{"compound": "Cd3HgSTe3", "space_group": "Pmm2, No. 25", "method": "DFT (PBEsol)", "unit-cell volume [Å³]": 253.6, "number of formula units Z": 1}